DFT results

K2PdHg2Cl8 (C2/m)
functional: MACE-MPA-0 (machine-learned potential)
cell volume V: 807.1 Å³
number of atoms in the cell: 26

ZrTiO4 (Pnc2)
functional: DFT (PBEsol)
cell volume (12 atoms): 134.7 Å³

cubic BaZrO3 (Pm-3m)
functional: vdW-DF3-opt2
unit-cell volume: 74.05 Å³
number of formula units Z: 1
volume per atom: 14.81 Å³

Fe3Ni (R-3m)
functional: PET-OMat-S (machine-learned potential)
unit cell volume (hexagonal axes, 12 atoms): 137.8 Å³

MgBeGe2P4 (I-4)
functional: DFT (PBEsol)
volume of the conventional unit cell (Z = 2): 312.6 Å³

CdZnTe2 (R3m)
functional: DFT (PBE)
volume of the unit cell (hexagonal axes, 12 atoms): 392.9 Å³
volume per atom: 32.74 Å³

Sr15BeIn16O40 (P1)
functional: r2SCANh
conventional cell volume: 1105 Å³
number of formula units Z: 1

Mg4TeSe2S (R-3m)
functional: r2SCAN+rVV10
unit-cell volume (hexagonal axes): 502.6 Å³
number of formula units Z: 3
volume per atom: 20.94 Å³